DFT results

Cs4PoSe (P4/mmm, No. 123) | r2SCAN+rVV10 | volume of the unit cell: 327.8 Å³ | number of formula units Z: 1 | volume per atom: 54.64 Å³
HfCoNiSi2 (I-4m2) | PET-OMat-S (machine-learned potential) | volume of the unit cell: 134.4 Å³ | number of formula units Z: 2